r2SCAN predicts that Bi3RuO7 in C2221 has a Δa/a (%) per 1% ΔV/V of 0.45, a percentage b-axis strain at 1% volumetric strain of 0.35 and a percentage change in lattice constant c for a volume change of 1% of 0.20.
r2SCAN+U predicts that majindeite (Mg₂Mo₃O₈) has a Δa/a (%) per 1% ΔV/V of 0.25 and a percentage change in lattice constant c for a volume change of 1% of 0.50.
r2SCAN+rVV10 gives ordered CdTe₀.₇₅Se₀.₂₅ in R3m a Δa/a (%) per 1% ΔV/V of 0.34 and a percentage change in lattice constant c for a volume change of 1% of 0.32.
r2SCAN+rVV10 gives Ag1 Ba1 Se3 Y1 in Cmcm a Δa/a (%) per 1% ΔV/V of 0.27, a percentage b-axis strain at 1% volumetric strain of 0.42 and a percentage change in lattice constant c for a volume change of 1% of 0.32.
r2SCAN gives C2 Mo1 Ti1 in R3m a Δa/a (%) per 1% ΔV/V of 0.36 and a percentage change in lattice constant c for a volume change of 1% of 0.28.
r2SCAN predicts that ordered Zr₀.₅Ti₀.₅O₂ in I4₁/a has a Δa/a (%) per 1% ΔV/V of 0.26 and a percentage change in lattice constant c for a volume change of 1% of 0.48.
r2SCAN gives Bi4MnS7 in C2/m a Δa/a (%) per 1% ΔV/V of 0.31, a percentage b-axis strain at 1% volumetric strain of 0.21 and a percentage change in lattice constant c for a volume change of 1% of 0.48.
r2SCAN predicts that kesterite Ag₂ZnSiSe₄ has a Δa/a (%) per 1% ΔV/V of 0.27 and a percentage change in lattice constant c for a volume change of 1% of 0.47.
r2SCAN predicts that Ag2 O3 Si1 in P2₁2₁2₁ has a Δa/a (%) per 1% ΔV/V of 0.12, a percentage b-axis strain at 1% volumetric strain of 0.40 and a percentage change in lattice constant c for a volume change of 1% of 0.48.
r2SCAN gives Eu1 Ge3 in P6₃/mmc a Δa/a (%) per 1% ΔV/V of 0.31 and a percentage change in lattice constant c for a volume change of 1% of 0.38.
r2SCAN predicts that RbPdAlF6 in Pnma has a Δa/a (%) per 1% ΔV/V of 0.58, a percentage b-axis strain at 1% volumetric strain of 0.20 and a percentage change in lattice constant c for a volume change of 1% of 0.22.
r2SCAN gives Na4MgSi2Se6 in C2 a Δa/a (%) per 1% ΔV/V of 0.28, a percentage b-axis strain at 1% volumetric strain of 0.32 and a percentage change in lattice constant c for a volume change of 1% of 0.39.